Simulation summary

[MACE-MPA-0 (machine-learned potential)] InGaAl2P2N2 (Pm): volume of the unit cell = 129.8 Å³, number of formula units Z = 1
[DFT (r2SCAN)] HfAu2 (I4/mmm, #139): cell volume V (Z = 2) = 110.1 Å³
[SevenNet-0 (machine-learned potential)] K2ZrI4Br2 (I4/m, #87): unit cell volume = 760.5 Å³, number of formula units Z = 2
[HSE06+D3(BJ)] InAl2S3 (C2/m, #12): unit-cell volume (24 atoms) = 539.0 Å³, volume per atom = 22.46 Å³
[DFT (r2SCAN)] Zr3Ga2 (P4/mbm, #127): volume of the unit cell (10 atoms) = 199.1 Å³
[DFT (PBE)] Hf2N2S (P-3m1, #164): unit cell volume = 72.35 Å³, number of atoms in the cell = 5
[DFT (LDA)] CrTi2HfN4 (P2/m, #10): volume of the unit cell = 75.22 Å³, number of formula units Z = 1, volume per atom = 9.402 Å³
[r2SCAN+rVV10] BaCeSe4 (C2/m): conventional cell volume (24 atoms) = 676.6 Å³
[r2SCAN+U] CuMnF4 (P21/c, #14): volume of the unit cell (Z = 2) = 147.4 Å³, volume per atom = 12.28 Å³
[DFT (r2SCAN)] CaCl2 (Fm-3m, #225): volume of the unit cell = 301.0 Å³, number of formula units Z = 4
[DFT (r2SCAN)] ordered Mo0.5W0.5S3 (P4/n, #85) (remark: doubtful: it relaxed to a cell whose proportions differ from the given one's by over 8%): cell volume V (16 atoms) = 401.4 Å³, volume per atom = 25.09 Å³
[DFT (r2SCAN)] In3Bi2 (C2/m, #12): unit-cell volume = 328.8 Å³, number of formula units Z = 2
[SevenNet-l3i5 (machine-learned potential)] ZrSiC2 (R3m): unit-cell volume (hexagonal axes) = 166.9 Å³, number of formula units Z = 3
[DFT (PBEsol)] ScYAuAg (F-43m): conventional cell volume = 334.0 Å³, number of formula units Z = 4
[DFT (PBEsol)] Zr2TiPt4Si4 (Immm): conventional cell volume = 347.6 Å³, number of atoms in the cell = 22
[DFT (r2SCAN)] Pt5GaP (P4/mmm, #123): unit-cell volume (Z = 1) = 105.5 Å³